r2SCAN run on Ti2MoGa [P4/mmm] finished: average volume per atom = 15.7 Å3/atom